1. Ag2 K2 S4 Th1 (space group C2/m, no. 12): r2SCAN+rVV10 mean Bader basin volume (K) 21.2 Å³, mean Bader basin volume (Ag) 19.2 Å³, mean Bader basin volume (Th) 20.5 Å³, mean Bader basin volume (S) 30.2 Å³
2. GdMo5O8 (space group P21/c): r2SCAN+U mean Bader basin volume (Gd) 16.3 Å³, mean Bader basin volume (Mo) 13.1 Å³, mean Bader basin volume (O) 12.0 Å³
3. MoNi4Ru (space group C2/m): DFT-r2SCAN mean Bader basin volume (Mo) 12.8 Å³, mean Bader basin volume (Ni) 10.9 Å³, mean Bader basin volume (Ru) 14.3 Å³
4. Rb2EuP4O12 (space group I-4): DFT-r2SCAN mean Bader basin volume (Rb) 24.9 Å³, mean Bader basin volume (Eu) 18.4 Å³, mean Bader basin volume (P) 3.0 Å³, mean Bader basin volume (O) 16.6 Å³
5. Nb1 Ti3 (space group Pmmn, no. 59): DFT-r2SCAN mean Bader basin volume (Ti) 14.3 Å³, mean Bader basin volume (Nb) 26.7 Å³
6. Zr3Pd (space group Pm-3n): DFT-r2SCAN mean Bader basin volume (Zr) 18.2 Å³, mean Bader basin volume (Pd) 27.2 Å³
7. C4H6N2O6 (space group P-1, no. 2): r2SCAN+rVV10 mean Bader basin volume (C) 4.3 Å³, mean Bader basin volume (H) 2.0 Å³, mean Bader basin volume (O) 16.5 Å³, mean Bader basin volume (N) 13.3 Å³
8. Ag6 Al5 (space group Cm, no. 8): DFT-r2SCAN mean Bader basin volume (Ag) 19.3 Å³, mean Bader basin volume (Al) 13.1 Å³
9. Au4 Ga3 Sr2 Y1 (space group P-4m2, no. 115): DFT-r2SCAN mean Bader basin volume (Sr) 19.6 Å³, mean Bader basin volume (Y) 17.1 Å³, mean Bader basin volume (Au) 29.3 Å³, mean Bader basin volume (Ga) 19.1 Å³
10. B4 Ru1 Zr1 (space group Pbam, no. 55): DFT-r2SCAN mean Bader basin volume (Zr) 11.8 Å³, mean Bader basin volume (Ru) 13.4 Å³, mean Bader basin volume (B) 8.0 Å³
11. Lu2HgO4 (space group C2/m): DFT-r2SCAN mean Bader basin volume (Lu) 11.9 Å³, mean Bader basin volume (Hg) 21.1 Å³, mean Bader basin volume (O) 13.3 Å³
12. In1 Rh1 Ru1 Ta1 (space group F-43m, no. 216): DFT-r2SCAN mean Bader basin volume (Ta) 13.7 Å³, mean Bader basin volume (Ru) 18.1 Å³, mean Bader basin volume (Rh) 17.7 Å³, mean Bader basin volume (In) 14.7 Å³